Calculated properties

Calculations on CaPb2UO6 (space group P21/c) with DFT-r2SCAN yield a mean Bader charge (Ca) of 1.61 e, a mean Bader charge (Pb) of 1.38 e, a mean Bader charge (U) of 2.94 e and a mean Bader charge (O) of -1.22 e. Calculations on La2GaSi (space group P21/m, No. 11) with DFT-r2SCAN yield a mean Bader charge (La) of 1.25 e, a mean Bader charge (Ga) of -1.06 e and a mean Bader charge (Si) of -1.43 e. With DFT-r2SCAN, we obtain for MnCu14Au (space group Amm2, No. 38) a mean Bader charge (Mn) of 0.77 e, a mean Bader charge (Cu) of 0.00 e and a mean Bader charge (Au) of -0.75 e. With DFT-r2SCAN, we obtain for Ti3WGa2 (space group P4/mmm) a mean Bader charge (Ti) of 1.13 e, a mean Bader charge (W) of -1.27 e and a mean Bader charge (Ga) of -1.06 e. With r²SCAN+rVV10, we obtain for CsAuCl3 (space group Pm-3m, No. 221) a mean Bader charge (Cs) of 0.87 e, a mean Bader charge (Au) of 0.68 e and a mean Bader charge (Cl) of -0.52 e. With DFT-r2SCAN, we obtain for Sr2Ag4Ga3Sn (space group P-4m2, No. 115) a mean Bader charge (Sr) of 1.42 e, a mean Bader charge (Ag) of -0.62 e, a mean Bader charge (Ga) of -0.08 e and a mean Bader charge (Sn) of -0.11 e. Calculations on C4H4N2O10V4Zn (space group Cmcm, No. 63) with r²SCAN+rVV10 yield a mean Bader charge (Zn) of 1.43 e, a mean Bader charge (V) of 2.22 e, a mean Bader charge (C) of 0.58 e, a mean Bader charge (O) of -1.05 e, a mean Bader charge (N) of -1.32 e and a mean Bader charge (H) of 0.12 e. With r²SCAN+rVV10, we obtain for CsRb2SrBr5 (space group Immm, No. 71) a mean Bader charge (Cs) of 0.89 e, a mean Bader charge (Rb) of 0.86 e, a mean Bader charge (Sr) of 1.55 e and a mean Bader charge (Br) of -0.83 e. With DFT-r2SCAN, we obtain for CaPtGa4 (space group Cmcm, No. 63) a mean Bader charge (Ca) of 1.36 e, a mean Bader charge (Pt) of -1.53 e and a mean Bader charge (Ga) of 0.04 e. With DFT-r2SCAN, we obtain for Ho5Au2Bi (space group I4/mcm) a mean Bader charge (Ho) of 1.34 e, a mean Bader charge (Au) of -2.31 e and a mean Bader charge (Bi) of -1.96 e. With DFT-r2SCAN, we obtain for FeRh3Pt12 (space group P4/mmm) a mean Bader charge (Fe) of 1.05 e, a mean Bader charge (Rh) of 0.27 e and a mean Bader charge (Pt) of -0.15 e. Calculations on Sr8ZnBi5 (space group I-4, No. 82) with r²SCAN+rVV10 yield a mean Bader charge (Sr) of 1.34 e, a mean Bader charge (Zn) of -0.97 e and a mean Bader charge (Bi) of -1.96 e. With DFT-r2SCAN, we obtain for Sr3CaNi (space group Pm-3m, No. 221) a mean Bader charge (Sr) of 1.03 e, a mean Bader charge (Ca) of -0.86 e and a mean Bader charge (Ni) of -2.23 e. Calculations on PrTa3O9 (space group P21/m, No. 11) with DFT-r2SCAN yield a mean Bader charge (Pr) of 2.30 e, a mean Bader charge (Ta) of 3.05 e and a mean Bader charge (O) of -1.27 e. Calculations on CaScSb (space group P4/nmm) with r²SCAN+rVV10 yield a mean Bader charge (Ca) of 1.35 e, a mean Bader charge (Sc) of 0.86 e and a mean Bader charge (Sb) of -2.21 e. With r²SCAN+rVV10, we obtain for BaIn2Sb2 (space group R-3m, No. 166) a mean Bader charge (Ba) of 1.29 e, a mean Bader charge (In) of 0.38 e and a mean Bader charge (Sb) of -1.03 e. Calculations on La4Ni2Ga5 (space group P2/m) with DFT-r2SCAN yield a mean Bader charge (La) of 1.32 e, a mean Bader charge (Ni) of -0.79 e and a mean Bader charge (Ga) of -0.74 e. With DFT-r2SCAN, we obtain for Sc2Al3 (space group Fdd2, No. 43) a mean Bader charge (Sc) of 1.39 e and a mean Bader charge (Al) of -0.92 e. With DFT-r2SCAN, we obtain for Sc3Hf2NbN6 (space group C2/m, No. 12) a mean Bader charge (Sc) of 1.79 e, a mean Bader charge (Hf) of 2.19 e, a mean Bader charge (Nb) of 1.78 e and a mean Bader charge (N) of -1.92 e. Calculations on SrTe2 (space group Pnma, No. 62) with r²SCAN+rVV10 yield a mean Bader charge (Sr) of 1.46 e and a mean Bader charge (Te) of -0.73 e. Calculations on La6PaO12 (space group R-3, No. 148) with DFT-r2SCAN yield a mean Bader charge (La) of 2.14 e, a mean Bader charge (Pa) of 2.91 e and a mean Bader charge (O) of -1.31 e. With DFT-r2SCAN, we obtain for Ba2Pt3AuSn4 (space group P-4m2, No. 115) a mean Bader charge (Ba) of 1.31 e, a mean Bader charge (Pt) of -1.24 e, a mean Bader charge (Au) of -0.83 e and a mean Bader charge (Sn) of 0.48 e. Calculations on PtZn4 (space group Im-3m, No. 229) with DFT-r2SCAN yield a mean Bader charge (Pt) of -1.36 e and a mean Bader charge (Zn) of 0.34 e. With DFT-r2SCAN, we obtain for Hf4GaC2S (space group P-6m2, No. 187) a mean Bader charge (Hf) of 1.76 e, a mean Bader charge (Ga) of -1.09 e, a mean Bader charge (C) of -2.28 e and a mean Bader charge (S) of -1.42 e. Calculations on Ta3V8Mo (space group P3m1) with DFT-r2SCAN yield a mean Bader charge (Ta) of 0.28 e, a mean Bader charge (V) of -0.04 e and a mean Bader charge (Mo) of -0.49 e. Calculations on Co3Ni4Pt4 (space group Immm, No. 71) with DFT-r2SCAN yield a mean Bader charge (Co) of 0.51 e, a mean Bader charge (Ni) of 0.22 e and a mean Bader charge (Pt) of -0.60 e. With r²SCAN+U, we obtain for KGdNiO3 (space group Cmcm, No. 63) a mean Bader charge (K) of 0.85 e, a mean Bader charge (Gd) of 2.08 e, a mean Bader charge (Ni) of 1.11 e and a mean Bader charge (O) of -1.35 e. Calculations on Ca3In4Sn (space group Cmcm, No. 63) with DFT-r2SCAN yield a mean Bader charge (Ca) of 1.36 e, a mean Bader charge (In) of -0.65 e and a mean Bader charge (Sn) of -1.50 e. With r²SCAN+rVV10, we obtain for TlBi5S8 (space group Cm, No. 8) a mean Bader charge (Tl) of 0.68 e, a mean Bader charge (Bi) of 1.36 e and a mean Bader charge (S) of -0.93 e. Calculations on NiRh6Ir5 (space group Cmmm, No. 65) with DFT-r2SCAN yield a mean Bader charge (Ni) of 0.23 e, a mean Bader charge (Rh) of 0.07 e and a mean Bader charge (Ir) of -0.13 e. With DFT-r2SCAN, we obtain for TlFeTiS3 (space group P-1, No. 2) a mean Bader charge (Tl) of 0.67 e, a mean Bader charge (Fe) of 0.79 e, a mean Bader charge (Ti) of 1.75 e and a mean Bader charge (S) of -1.07 e. With DFT-r2SCAN, we obtain for IrPdAl2 (space group P4/mmm, No. 123) a mean Bader charge (Ir) of -2.58 e, a mean Bader charge (Pd) of -1.57 e and a mean Bader charge (Al) of 2.08 e.